First-principles data

- tetragonal Ga1 In2 Rh2 Ru1 (I4/mmm): MS-PBEl DOS within ~0.4 eV of EF 0.356 states/eV per atom, excess enthalpy over a mechanical mixture of P4/mmm RuRh2Ga3 and P4/mmm RuRh2In3 44.69 meV per atom
- hexagonal Ni2 Si3 (P6_3/mmc), neutral V_Si center (6-fold site), 40-atom cell: DFT (PBEsol) DOS within ~0.4 eV of EF 0.339 states/eV per atom
- monoclinic O3 S3 W2 (C2/m): DFT (PBEsol) DOS within ~0.4 eV of EF 0.162 states/eV per atom, isotropic shear modulus μ (Hill approximation) 30.75 GPa, E_VRH 75.43 GPa, Γ-point frequency of the computational cell's topmost phonon branch 842.6 cm-1, ν (Hill average) 0.226, polycrystalline longitudinal sound velocity 4.100 km/s
- TaNbVWTe8 (Cm): rVV10 DOS within ~0.4 eV of EF 0.554 states/eV per atom, near-EF spin polarization -7.73 %, largest local spin magnetic moment μ_spin 1.219 μB
- tetragonal Ag3 La1 Y2 (P4/mmm): DFT (PBEsol) DOS within ~0.4 eV of EF 0.896 states/eV per atom
- tetragonal Pd4 Te1 (P-42_1c): DFT (r2SCAN) DOS within ~0.4 eV of EF 0.444 states/eV per atom, isotropic shear modulus μ (Hill approximation) 27.90 GPa, E_VRH 78.47 GPa, elastic tensor component C11 175.2 GPa, elastic tensor component C12 118.2 GPa, elastic tensor component C13 130.1 GPa
- rhombohedral As1 Ba2 Ga1 Pt6 (R-3m): DFT (PBEsol) DOS within ~0.4 eV of EF 0.404 states/eV per atom
- CoPt4Fe3 (I4/mmm): DFT (PBEsol) (remark: not the ground state; doubtful: the cells may be in different spin or electronic states, so their differences needn't come from the stated change) DOS within ~0.4 eV of EF 0.812 states/eV per atom, near-EF spin polarization -34.92 %, largest local spin magnetic moment μ_spin 3.008 μB
- GePbC2 (P3m1), at 1 GPa: rev-vdW-DF2 DOS within ~0.4 eV of EF 0.128 states/eV per atom
- hexagonal In1 Ni1 Ti1 (P6_3/mmc): DFT (LDA) DOS within ~0.4 eV of EF 0.810 states/eV per atom
- cubic C1 In2 O1 Y6 (Fm-3m), S_O center, 1 in 4: DFT (LDA) DOS within ~0.4 eV of EF 0.417 states/eV per atom
- Hf2ZrSnSe2S6 (Cm): SOGGA DOS within ~0.4 eV of EF 0.188 states/eV per atom